Simulation summary

Calculations on tetragonal cesium barium arsenide CsBaAs (P4/nmm, no. 129) with r2SCAN+rVV10 yield a volume of the conventional unit cell (6 atoms) of 265.9 Å³.
Calculations on rhombohedral HgVSeS (R3m, no. 160) with r2SCAN+rVV10 yield a volume of the conventional unit cell (hexagonal axes, 12 atoms) of 250.1 Å³.
Calculations on trigonal SrSiB₂N₄ (P31c, no. 159) with r2SCAN yield a volume of the conventional unit cell (16 atoms) of 163.4 Å³.
Calculations on tetragonal ordered Hg₀.₅Zn₆.₅GaAlS₈Cl₄ (P4̄, no. 81) with r2SCAN+rVV10 yield a volume of the conventional unit cell of 902.6 Å³ and a number of atoms in the cell of 42.